First-principles data

Calculations on the Te_Se defect in Ag1 In1 Se1 Te1 (space group Cc) (at the allowed chemical potentials that minimize its formation energy) with r²SCAN+rVV10 with HSE06 band edges yield a ΔH_f (E_F = E_VBM + E_g/2) of 0.03 eV. With r²SCAN with HSE06 band edges, we obtain for the H_i defect in F1 K5 O13 Si4 Y2 (space group P21/m) (at the allowed chemical potentials that minimize its formation energy) a ΔH_f (E_F = E_VBM + E_g/2) of 0.94 eV. With r²SCAN with HSE06 band edges, we obtain for the Li_i defect in dicalcium germanide (Ca2Ge) (space group Fm-3m) (at the allowed chemical potentials that minimize its formation energy) a ΔH_f (E_F = E_VBM + E_g/2) of -0.32 eV. With r²SCAN with HSE06 band edges, we obtain for the P_N defect in zinc carbodiimide (ZnCN2) (space group I-42d) (chemical potential limit: equilibrium with host decomposition phases) (remark: further charges may be stable) a ΔH_f (E_F = E_VBM + E_g/2) of 3.80 eV. With r²SCAN with HSE06 band edges, we obtain for the V_Sr defect in monoclinic strontium metaniobate (at the allowed chemical potentials that minimize its formation energy) a ΔH_f (E_F = E_VBM + E_g/2) of 1.95 eV. Calculations on F on S's site in Al5As3S3 (space group Pmm2) (site 1b at 0 0.5 0.81, in the growth that favours it most) with r²SCAN with HSE06 band edges (remark: further charges may be stable) yield a ΔH_f (E_F = E_VBM + E_g/2) of 0.52 eV. With r²SCAN with HSE06 band edges, we obtain for interstitial H in AgScS2 (space group P-3m1) (in the growth that favours it most) a ΔH_f (E_F = E_VBM + E_g/2) of 1.63 eV. Calculations on the Se_Ge defect in Ge1 S1 Se1 (space group P21/c) (at the allowed chemical potentials that minimize its formation energy) with r²SCAN+rVV10 with HSE06 band edges (remark: further charges may be stable) yield a ΔH_f (E_F = E_VBM + E_g/2) of 1.50 eV.